DFT results

When ZrRu2RhB in P4/mmm is calculated with DFT (r2SCAN), the unit cell volume is 69.00 Å³ and the number of formula units Z is 1.
We ran DFT (r2SCAN) on Ni2CdZn2Se5 in I-4m2 and found that its unit cell volume is 439.7 Å³ and its number of atoms in the cell is 20.
We ran DFT (r2SCAN) on AgHgF3 in R3c and found that its unit cell volume (hexagonal axes, 30 atoms) is 436.5 Å³.
We ran DFT (PBE) on InGaAlSb3 in Imm2 and found that its unit cell volume (Z = 2) is 389.3 Å³.
When K2NaMgP in P4/nmm is calculated with r2SCAN+rVV10, the unit cell volume is 350.5 Å³ and the number of atoms in the cell is 10.
We ran DFT (r2SCAN) on antiperovskite Ti3InC and found that its unit cell volume is 75.76 Å³, its number of formula units Z is 1 and its volume per atom is 15.15 Å³.
We ran DFT (r2SCAN) on TiTaMn4 in F-43m (remark: doubtful) and found that its unit cell volume (Z = 4) is 319.5 Å³ and its volume per atom is 13.31 Å³.
We ran BLYP on monoclinic tungsten dioxide in P21/c and found that its unit cell volume is 139.9 Å³ and its number of atoms in the cell is 12.
We ran DFT (PBE) on Fe4Co3Ni in P4/mmm and found that its unit cell volume is 92.08 Å³ and its number of formula units Z is 1.
When WGeSi in C2/c is calculated with r2SCAN+SOC, the unit cell volume (Z = 4) is 170.6 Å³.
We ran DFT (r2SCAN) on MgCd2Be2Te5 in I-4m2 and found that its unit cell volume is 590.8 Å³, its number of formula units Z is 2 and its volume per atom is 29.54 Å³.
When TiRhAu in Imm2 is calculated with DFT (r2SCAN), the unit cell volume (6 atoms) is 94.02 Å³.
We ran DFT (r2SCAN) on Ti3VAl2N2 in P3m1 and found that its unit cell volume is 101.8 Å³ and its number of formula units Z is 1.
When copper germanium telluride in Imm2 is calculated with r2SCAN+rVV10, the unit cell volume is 316.4 Å³ and the number of atoms in the cell is 12.
When CsIrTe2 in P63/mmc is calculated with SOGGA11, the unit cell volume is 252.8 Å³ and the number of formula units Z is 2.
When Au3Pb in Fm-3m is calculated with TPSS, the unit cell volume (Z = 4) is 321.6 Å³ and the volume per atom is 20.10 Å³.
When Sc2CdSe4 in Fd-3m is calculated with DFT (PBEsol), the unit cell volume is 1398 Å³, the number of atoms in the cell is 56 and the volume per atom is 24.97 Å³.
We ran rigid-ion Morse (force field) on ilmenite-type zinc metastannate and found that its unit cell volume (hexagonal axes, 30 atoms) is 336.6 Å³.
We ran SevenNet-l3i5 (machine-learned potential) on HfV2B6 in P6/mmm and found that its unit cell volume is 77.51 Å³ and its number of atoms in the cell is 9.
We ran DFT (r2SCAN) on HfPd6Ga in P4/mmm and found that its unit cell volume is 122.2 Å³ and its number of formula units Z is 1.
When Nb4CN3 in Fmm2 is calculated with OFR2, the unit cell volume is 348.9 Å³, the number of formula units Z is 4 and the volume per atom is 10.90 Å³.
When Ga4ScAlN6 in Cm is calculated with DFT (PBE), the unit cell volume is 288.6 Å³ and the number of atoms in the cell is 24.
We ran DFT (r2SCAN) on BaHgSn in P63/mmc and found that its unit cell volume (Z = 2) is 205.2 Å³.
We ran PET-OMat-S (machine-learned potential) on KNaH2S2 in Pm and found that its unit cell volume (6 atoms) is 129.8 Å³ and its volume per atom is 21.63 Å³.
We ran DFT (PBEsol) on Y2Pd12BiSb in I4/mmm and found that its unit cell volume is 526.8 Å³ and its number of formula units Z is 2.
We ran DFT (r2SCAN) on Ca2TeF2 in P-3m1 and found that its unit cell volume is 104.4 Å³, its number of atoms in the cell is 5 and its volume per atom is 20.87 Å³.
When Sb4SSe5 in C2/m is calculated with PET-OMAD-S (machine-learned potential), the unit cell volume is 543.2 Å³ and the number of formula units Z is 2.
We ran DFT (r2SCAN) on Cu3Mn2O6 in C2/m and found that its unit cell volume (22 atoms) is 270.4 Å³.
We ran SevenNet-0+D3(BJ) (machine-learned potential) on CaWS4 in I41/a and found that its unit cell volume (24 atoms) is 558.7 Å³ and its volume per atom is 23.28 Å³.
When MgZn2Se3 in Cc is calculated with DFT (r2SCAN), the unit cell volume is 572.6 Å³ and the number of atoms in the cell is 24.
When tetraindium tritelluride in Pnnm is calculated with SCAN, the unit cell volume (Z = 4) is 919.8 Å³ and the volume per atom is 32.85 Å³.
We ran DFT (r2SCAN) on ZnZrF6 in R-3 and found that its unit cell volume (hexagonal axes, 24 atoms) is 356.3 Å³ and its volume per atom is 14.84 Å³.